DFT results

PtAuIn2 (space group P-3m1)
functional: r2SCAN meta-GGA
bulk elastic modulus: 104 GPa